* La3Pd3Sb4 (space group I-43d): r2SCAN+rVV10 shear modulus 22.2 GPa, Young's modulus 60.8 GPa, Poisson ratio 0.37, density 8.14 g/cm³, hydrostatic bulk modulus 78.7 GPa, universal anisotropy index 0.01